{"formula": "CsSr₂Pb₃F₁₁", "sg": "#8", "xc": "r²SCAN", "crystallographic density Dx [g/cm³]": 5.88, "decomposition energy ΔEd (compound minus competing phases) [meV/atom]": 40, "crystal binding energy relative to isolated atoms [eV/atom]": 4.47}
{"formula": "Eu₃Pt₇B₂", "sg": "#166", "xc": "PBE", "maximum local magnetic moment [μ_B]": 6.74, "net magnetization [T]": 1.16, "modulus of the electron spin polarization P(EF) [%]": 70, "FM stabilisation energy against the most favourable competing order [meV per magnetic atom]": 9}
{"formula": "AlB2-type TiB2", "sg": "P6/mmm", "case": "-1% biaxial strain in the (0001) plane", "xc": "PBE", "ρ0λ along c [10⁻¹⁶ Ω m²]": 26.10, "strain-induced change in total energy [meV/atom]": 3.730, "⟨σ∥⟩ (tension positive) [GPa]": -6.974}
{"formula": "ordered Hf₀.₅Zr₀.₅O₂(0 1 0) slab", "sg": "#65", "case": "t_film = 10.4 Å", "xc": "PBE", "calculated smallest direct gap [eV]": 3.000}